Q: What does r²SCAN give for CsGaHP3O10 (C2) (remark: signs depend on the cell's orientation)?
A: The second-harmonic coefficient (d22) is 0.34 pm/V, the second-harmonic coefficient (d23) is 0.30 pm/V, the second-harmonic coefficient (d14) is -0.26 pm/V and the second-harmonic coefficient (d16) is -0.13 pm/V.